At the r²SCAN with HSE06 band edges level, Y replacing Ca (Y_Ca) in orthorhombic dicalcium silicide (Pnma, orthorhombic) (site 4c at 0.15 0.25 0.58) (remark: further charges may be stable) shows a trap level Et − Ev (+/0) of 0.70 eV and a trap depth Ec − Et (+/0) of 0.01 eV.
According to LDA, aluminum niobate (AlNbO4) (Pnc2, orthorhombic) (+2.4% uniaxial strain along [100], other dimensions held) has an E(ε) − E(0) of 6.705 meV per atom and a uniaxial stress σ (positive in tension) of 8.943 GPa.
At the OFR2 level, Zr2AuAg (Pmmm, orthorhombic) shows a DOS near EF (about ±0.2 eV) of 1.015 states/eV per atom and a mean Fermi velocity ⟨vF⟩ of 4.458 10⁵ m/s.
According to PBEsol, TlNbO4 (Pnc2, orthorhombic) has a polycrystalline shear wave velocity of 2.343 km/s and a Debye temperature from elastic constants of 335.6 K.
At the HSE06 with spin–orbit coupling level, holes in Ba3Sc2WO9 (P-3m1, trigonal) shows a Seebeck coefficient at 900 K and a carrier concentration of 1e+18 cm⁻³ of 843 uV/K, a Seebeck coefficient at 900 K and a carrier concentration of 1e+19 cm⁻³ of 644 uV/K, a Seebeck coefficient at 900 K and a carrier concentration of 1e+20 cm⁻³ of 446 uV/K and a Seebeck coefficient at 900 K and a carrier concentration of 1e+21 cm⁻³ of 250 uV/K.
According to r²SCAN with spin–orbit coupling, electrons in Nb2Rh2InSb (I-42d) (remark: The undoped crystal's own electrons and holes change the coefficient by 10 μV/K or more up to 10¹⁸ per cm³ at 600 K and up to 10¹⁹ at 900 K, and the second set's often at heavier doping and lower temperature too. Those values hang on the gap, and on giving electrons and holes the same relaxation time. HSE06 gives these bands a gap of 0.82 eV) has a Seebeck coefficient at 600 K and a carrier concentration of 1e+18 cm⁻³ of -395 uV/K, a Seebeck coefficient at 600 K and a carrier concentration of 1e+19 cm⁻³ of -350 uV/K, a Seebeck coefficient at 600 K and a carrier concentration of 1e+20 cm⁻³ of -173 uV/K and a Seebeck coefficient at 600 K and a carrier concentration of 1e+21 cm⁻³ of -49 uV/K.
According to r2SCAN, the 121Sb Mössbauer effect in Pd9PtSb2 (P4/mmm, tetragonal) has a Sb Mössbauer shift δ (w.r.t. InSb) of 0.94 mm/s, a nuclear quadrupole coupling constant of antimony of 1.48 mm/s, an electric field gradient (EFG) Vzz at antimony nuclei of -3.37 ×10²¹ V/m² and an electric field gradient asymmetry η at the antimony nucleus of 0.00.
According to r²SCAN+rVV10, Pt2FeNi2Si2 (C2/m, monoclinic) (remark: doubtful: it includes the strain energy of another functional's geometry) has an excess enthalpy over a mechanical mixture of C2/m Pt2Ni3Si2 and C2/m Pt2Fe3Si2 of 23.82 meV per atom.
At the HSE06+D3(BJ) level, Al substituting for Mo (site 2 of 2) in WMoS4 (R3m) (16.7% Al) (remark: doubtful) shows a total spin moment per cell of 0.000 μ_B and a highest spin moment of any atom of 0.000 μ_B.
According to the study of a defect (r²SCAN, against HSE06's band edges), Na in an interstitial position (Na_i) in MgGa2SnN4 (I-42m, tetragonal) has a defect formation energy at mid-gap under the most favorable growth conditions of 2.97 eV and a sodium interstitial defect formation energy relative to the pure element, with the Fermi level at midgap of 2.37 eV.
According to r2SCAN, NiRuGa2 (Fm-3m) has an ε2 at 0.5 eV excluding the intraband (Drude) term of 46, an ε2 at 0.75 eV excluding the intraband (Drude) term of 29, an ε2 at 1 eV excluding the intraband (Drude) term of 22, an ε2 at 1.25 eV excluding the intraband (Drude) term of 19, an ε2 at 1.5 eV excluding the intraband (Drude) term of 17 and an ε2 at 2 eV excluding the intraband (Drude) term of 17.
At the r²SCAN+rVV10 with HSE06 band edges level, a vertical ZrS3/phosphorene heterostructure of monolayers (remark: this method failed a lab check: barrier for holes) shows a valence-band edge of the bottom layer above that of the top layer of 1.247 eV.
According to HSE06, TaNiAl (Imma) has a ΔEf of -0.46 eV per atom.
According to r2SCAN, MoZn2Al (P4/mmm, tetragonal) has a Bader volume averaged over Mo sites of 19.8 Å^3, a Bader volume averaged over Zn sites of 14.1 Å^3 and a Bader volume averaged over Al sites of 9.1 Å^3.
At the HSE06 level, a H–H defect pair (H_i–H_i) in CuAu-I ordered In0.5Ga0.5As (an ordered alloy) (remark: shallow levels aren't counted) shows a stable charge state for all Fermi levels in the gap of 0 e.
At the r2SCAN level, Rh3GeB (P4/mbm) shows a resistivity–mean free path product along the worst axis of 91.1 ×10⁻¹⁶ Ω m².